Simulation summary

Fe3Sn (P63/mmc) was studied in DFT-PBEsol, where its cell volume equals 105.5 Å³ and its number of atoms in the cell equals 8.
HfN (P-6m2) was studied in DFT-r2SCAN, where its cell volume equals 23.93 Å³, its number of atoms in the cell equals 2 and its volume per atom equals 11.97 Å³.